Computed values

Experimentally, CuCr2O7(H2O)2 (triclinic, P-1) has a density of 2.286 g/cm³ (291 K). According to r2SCAN+rVV10, CuCr₂O₇·2H₂O (space group P2₁/c, #14) has an energy above hull of 0.0 meV/atom, a cohesive energy of 4.29 eV/atom and a density of 3.11 g/cm³.

According to r2SCAN, Na₃Sc₂NpS₆ (space group C2/m, #12) has an energy above hull of 15 meV/atom, a cohesive energy of 4.75 eV/atom, a density of 3.79 g/cm³ and a formation energy with spin-orbit coupling of -1.946 eV/atom.

At the r2SCAN level, Y₃Si₅ON₉ (space group Pbcm, #57) shows an energy above hull of 0.0 meV/atom, a cohesive energy of 6.30 eV/atom and a density of 4.26 g/cm³.

At the r2SCAN+rVV10 level, Cs2SnBr5F (space group I4mm) shows an energy above hull of 31 meV/atom, a cohesive energy of 3.18 eV/atom, a density of 4.40 g/cm³ and a formation energy with spin-orbit coupling of -1.693 eV/atom.

Experimentally, Ca3B2N4 (β, cubic, Im-3m) has a density of 2.511 g/cm³ (calculated from X-ray cell). At the r2SCAN level, Ca₃B₂N₄ (space group Cmce, #64) shows an energy above hull of 0.0 meV/atom, a cohesive energy of 5.56 eV/atom and a density of 2.53 g/cm³.

According to r2SCAN+rVV10, Mg₂AtBr₃ (space group P-3m1, #164) has an energy above hull of 19 meV/atom, a density of 4.64 g/cm³ and a formation energy with spin-orbit coupling of -1.461 eV/atom.

According to r2SCAN+U, ZnNiHfO4 (space group Imma) has an energy above hull of 65 meV/atom, a density of 7.56 g/cm³ and a formation energy with spin-orbit coupling of -2.447 eV/atom.

At the r2SCAN level, K₄AgNp₃O₁₂ (space group Im-3m, #229) shows an energy above hull of 5 meV/atom, a cohesive energy of 5.23 eV/atom, a density of 6.15 g/cm³ and a formation energy with spin-orbit coupling of -2.594 eV/atom.

According to r2SCAN+rVV10, Cs₂AuHgCl (space group P4/nmm, #129) has an energy above hull of 51 meV/atom, a cohesive energy of 2.55 eV/atom, a density of 6.23 g/cm³ and a formation energy with spin-orbit coupling of -1.050 eV/atom.

At the r2SCAN+U+rVV10 level, Cs₂CuCdBr₆ (space group I4/mmm, #139) shows an energy above hull of 23 meV/atom and a density of 4.86 g/cm³.

Experimentally, NH4LiSO4 (Pna21) has a density of 1.896 g/cm³ (II, 298 K, X-ray). According to r2SCAN, NH4LiSO4 (space group Pna21) has an energy above hull of 0.0 meV/atom, a cohesive energy of 3.99 eV/atom and a density of 1.92 g/cm³.

According to r2SCAN+U, MnHP₂O₇ (space group P2₁/c, #14) has an energy above hull of 0.0 meV/atom and a density of 3.10 g/cm³.

At the r2SCAN+U+rVV10 level, NaMnIn2Cl5 (space group Cmc21) shows an energy above hull of 48 meV/atom and a density of 3.44 g/cm³.

According to r2SCAN, MgSc₂Se₄ (space group I-42d, #122) has an energy above hull of 72 meV/atom, a cohesive energy of 4.60 eV/atom and a density of 4.30 g/cm³.

According to r2SCAN+rVV10, Na₂(OH)F (space group P2₁/m, #11) has an energy above hull of 50 meV/atom, a cohesive energy of 3.69 eV/atom and a density of 2.51 g/cm³.

At the r2SCAN level, La2PdScO6 (space group C2/m) shows an energy above hull of 66 meV/atom, a cohesive energy of 6.25 eV/atom and a density of 6.57 g/cm³.

According to r2SCAN, Li₃SmAs₂ (space group P-3m1, #164) (remark: 4f levels left out) has an energy above hull of 0.0 meV/atom and a density of 4.92 g/cm³.

At the r2SCAN+rVV10 level, C₆H₈O₄Zn (space group P-1, #2) shows an energy above hull of 102 meV/atom, a cohesive energy of 4.72 eV/atom and a density of 2.01 g/cm³.

According to r2SCAN+rVV10, C₁₆H₂₈CuN₄O₁₄ (space group P-1, #2) has an energy above hull of 133 meV/atom, a cohesive energy of 4.61 eV/atom and a density of 1.76 g/cm³.

According to r2SCAN, Al₂SnS₄ (space group Cccm, #66) has an energy above hull of 38 meV/atom, a cohesive energy of 4.19 eV/atom, a density of 3.14 g/cm³ and a formation energy with spin-orbit coupling of -1.004 eV/atom.

According to r2SCAN, LaPoF (space group P6₃/mmc, #194) has an energy above hull of 12 meV/atom, a cohesive energy of 5.19 eV/atom, a density of 7.97 g/cm³ and a formation energy with spin-orbit coupling of -2.796 eV/atom.

At the r2SCAN+rVV10 level, Fr₂KH₃ (space group Immm, #71) shows an energy above hull of 23 meV/atom, a density of 4.62 g/cm³ and a formation energy with spin-orbit coupling of -0.235 eV/atom.

According to r2SCAN, Na₂CoSe₂ (space group Ibam, #72) has an energy above hull of 0.0 meV/atom, a cohesive energy of 3.29 eV/atom and a density of 3.81 g/cm³.

According to r2SCAN+U, La4FeGa3O12 (space group P-1) has an energy above hull of 6 meV/atom and a density of 7.04 g/cm³.